DFT results

With r²SCAN, we obtain for In$_{3}$ZrSc$_{2}$ [P4/mmm, #123] an interband ε$_{2}$ at 0.5 eV of 44, an interband ε$_{2}$ at 0.75 eV of 33, an interband ε$_{2}$ at 1 eV of 21, an interband ε$_{2}$ at 1.25 eV of 17, an interband ε$_{2}$ at 1.5 eV of 14 and an interband ε$_{2}$ at 2 eV of 17.

Calculations on Cu$_{3}$Pd$_{4}$Mg [P4/mmm, #123] with r²SCAN yield an interband ε$_{2}$ at 3 eV of 9.4 and an interband ε$_{2}$ at 5 eV of 6.0.

Calculations on GaHfSe [P4/nmm] with r²SCAN yield an interband ε$_{2}$ at 0.5 eV of 12, an interband ε$_{2}$ at 0.75 eV of 8.2, an interband ε$_{2}$ at 1 eV of 7.3, an interband ε$_{2}$ at 1.25 eV of 12, an interband ε$_{2}$ at 1.5 eV of 9.0 and an interband ε$_{2}$ at 2 eV of 11.

Calculations on ScNi5In7 [Imm2] with r²SCAN yield an interband ε$_{2}$ at 0.5 eV of 87, an interband ε$_{2}$ at 0.75 eV of 57, an interband ε$_{2}$ at 1 eV of 37, an interband ε$_{2}$ at 1.25 eV of 26, an interband ε$_{2}$ at 1.5 eV of 18 and an interband ε$_{2}$ at 2 eV of 20.

With r²SCAN, we obtain for Fe$_{3}$Si [I4/mmm, #139] an interband ε$_{2}$ at 3 eV of 12 and an interband ε$_{2}$ at 5 eV of 7.3.

Calculations on SnSbSe$_{3}$ [R3m, #160] with r2SCAN+rVV10 yield an interband ε$_{2}$ at 3 eV of 25 and an interband ε$_{2}$ at 5 eV of 5.4.

Calculations on RhCa$_{2}$Sb$_{2}$ [C2/m, #12] with r2SCAN+rVV10 yield an interband ε$_{2}$ at 3 eV of 8.7 and an interband ε$_{2}$ at 5 eV of 7.0.

Calculations on LaPdPO [P4/nmm] with r²SCAN yield an interband ε$_{2}$ at 0.5 eV of 12, an interband ε$_{2}$ at 0.75 eV of 2.7, an interband ε$_{2}$ at 1 eV of 1.8, an interband ε$_{2}$ at 1.25 eV of 1.6, an interband ε$_{2}$ at 1.5 eV of 0.99 and an interband ε$_{2}$ at 2 eV of 1.8.

With r²SCAN, we obtain for SnNaS$_{2}$ [R$\bar{3}$m, #166] an interband ε$_{2}$ at 0.5 eV of 0.00, an interband ε$_{2}$ at 0.75 eV of 0.00, an interband ε$_{2}$ at 1 eV of 0.00, an interband ε$_{2}$ at 1.25 eV of 0.00, an interband ε$_{2}$ at 1.5 eV of 0.00 and an interband ε$_{2}$ at 2 eV of 0.06.

With r²SCAN, we obtain for GaZn$_{6}$Ca$_{2}$ [P$\bar{3}$m1, #164] an interband ε$_{2}$ at 0.5 eV of 89, an interband ε$_{2}$ at 0.75 eV of 74, an interband ε$_{2}$ at 1 eV of 53, an interband ε$_{2}$ at 1.25 eV of 47, an interband ε$_{2}$ at 1.5 eV of 34 and an interband ε$_{2}$ at 2 eV of 15.

Calculations on Ru$_{5}$NbHf$_{4}$ [P4/mmm, #123] with r²SCAN yield an interband ε$_{2}$ at 3 eV of 20 and an interband ε$_{2}$ at 5 eV of 15.

Calculations on CuRhCa$_{2}$ [Amm2, #38] with r²SCAN yield an interband ε$_{2}$ at 0.5 eV of 72, an interband ε$_{2}$ at 0.75 eV of 36, an interband ε$_{2}$ at 1 eV of 28, an interband ε$_{2}$ at 1.25 eV of 20, an interband ε$_{2}$ at 1.5 eV of 19 and an interband ε$_{2}$ at 2 eV of 14.

With r²SCAN, we obtain for MgAg2Bi [P4/mmm] an interband ε$_{2}$ at 0.5 eV of 24, an interband ε$_{2}$ at 0.75 eV of 29, an interband ε$_{2}$ at 1 eV of 21, an interband ε$_{2}$ at 1.25 eV of 24, an interband ε$_{2}$ at 1.5 eV of 31 and an interband ε$_{2}$ at 2 eV of 40.

Calculations on OsV$_{8}$ [I4/mmm, #139] with r²SCAN yield an interband ε$_{2}$ at 0.5 eV of 63, an interband ε$_{2}$ at 0.75 eV of 27, an interband ε$_{2}$ at 1 eV of 22, an interband ε$_{2}$ at 1.25 eV of 22, an interband ε$_{2}$ at 1.5 eV of 23 and an interband ε$_{2}$ at 2 eV of 27.

With r²SCAN, we obtain for Zn$_{7}$NiSr$_{2}$ [P$\bar{4}$m2, #115] an interband ε$_{2}$ at 3 eV of 6.8 and an interband ε$_{2}$ at 5 eV of 4.6.

Calculations on AuCu$_{3}$Y$_{2}$ [Fmmm, #69] with r²SCAN yield an interband ε$_{2}$ at 0.5 eV of 79, an interband ε$_{2}$ at 0.75 eV of 55, an interband ε$_{2}$ at 1 eV of 42, an interband ε$_{2}$ at 1.25 eV of 25, an interband ε$_{2}$ at 1.5 eV of 19 and an interband ε$_{2}$ at 2 eV of 7.9.

Calculations on Ni$_{3}$Ba$_{2}$Ge$_{2}$ [Pmma, #51] with r²SCAN yield an interband ε$_{2}$ at 0.5 eV of 46, an interband ε$_{2}$ at 0.75 eV of 30, an interband ε$_{2}$ at 1 eV of 28, an interband ε$_{2}$ at 1.25 eV of 23, an interband ε$_{2}$ at 1.5 eV of 22 and an interband ε$_{2}$ at 2 eV of 14.

Calculations on Al$_{5}$Rh$_{2}$ [P6$_{3}$/mmc, #194] with r²SCAN yield an interband ε$_{2}$ at 0.5 eV of 19, an interband ε$_{2}$ at 0.75 eV of 39, an interband ε$_{2}$ at 1 eV of 51, an interband ε$_{2}$ at 1.25 eV of 34, an interband ε$_{2}$ at 1.5 eV of 19 and an interband ε$_{2}$ at 2 eV of 22.

With r²SCAN, we obtain for Mo$_{6}$W$_{5}$Ta [Immm, #71] an interband ε$_{2}$ at 3 eV of 25 and an interband ε$_{2}$ at 5 eV of 24.

Calculations on CaIr2GaGe [P4/nmm] with r²SCAN yield an interband ε$_{2}$ at 0.5 eV of 45, an interband ε$_{2}$ at 0.75 eV of 50, an interband ε$_{2}$ at 1 eV of 35, an interband ε$_{2}$ at 1.25 eV of 25, an interband ε$_{2}$ at 1.5 eV of 23 and an interband ε$_{2}$ at 2 eV of 20.

Calculations on K2LiMnCl6 [P-3m1] with r2SCAN+U+rVV10 yield an interband ε$_{2}$ at 0.5 eV of 3.4, an interband ε$_{2}$ at 0.75 eV of 0.01, an interband ε$_{2}$ at 1 eV of 0.00, an interband ε$_{2}$ at 1.25 eV of 0.35, an interband ε$_{2}$ at 1.5 eV of 3.9 and an interband ε$_{2}$ at 2 eV of 0.46.

With r²SCAN, we obtain for Ir$_{3}$Te$_{4}$Se$_{2}$ [C2/m, #12] an interband ε$_{2}$ at 0.5 eV of 13, an interband ε$_{2}$ at 0.75 eV of 16, an interband ε$_{2}$ at 1 eV of 18, an interband ε$_{2}$ at 1.25 eV of 15, an interband ε$_{2}$ at 1.5 eV of 12 and an interband ε$_{2}$ at 2 eV of 14.

Calculations on Ag$_{2}$Pd$_{3}$Ba [P6/mmm, #191] with r²SCAN yield an interband ε$_{2}$ at 0.5 eV of 14, an interband ε$_{2}$ at 0.75 eV of 7.3, an interband ε$_{2}$ at 1 eV of 13, an interband ε$_{2}$ at 1.25 eV of 21, an interband ε$_{2}$ at 1.5 eV of 25 and an interband ε$_{2}$ at 2 eV of 22.

Calculations on Y2RhGa2 [C2/m] with r²SCAN yield an interband ε$_{2}$ at 0.5 eV of 49, an interband ε$_{2}$ at 0.75 eV of 44, an interband ε$_{2}$ at 1 eV of 35, an interband ε$_{2}$ at 1.25 eV of 30, an interband ε$_{2}$ at 1.5 eV of 21 and an interband ε$_{2}$ at 2 eV of 16.